Computed values

## SnCu₂NaF₈ (Cmmm)
r²SCAN+U results
heat of formation: -2.29 eV atom⁻¹

## FeMnTi₄ (P4/mmm)
r²SCAN results
volume-normalised absorption cross-section of a small spherical particle in water over 400–700 nm: 9.6 μm²/μm³
volume-normalised absorption cross-section of a small spherical particle in water over 700–1350 nm: 3.8 μm²/μm³